Calculated properties

compound  space group  case  theory  result
U₂RhSi₃  No. 191  -  r²SCAN  formation energy from the elements -0.69 eV per atom
BeTe (beryllium telluride)  No. 216  -  r²SCAN  volume 22.6 Å^3/atom
SnSi₇C₃Ge₅  No. 160  shear strain of +2.25% between the [11̄00] and [112̄0] directions  r²SCAN  electronic DOS in a window of about ±0.4 eV centered on the Fermi energy 0.088 states/eV per atom; strain energy Es 1.717 meV/atom; shearing stress (τ) 1.319 GPa
La(HCO₂)₃ (lanthanum formate)  No. 160  -  HSE  calculated minimum direct band gap 6.16 eV; calculated energy gap including spin-orbit interaction 6.10 eV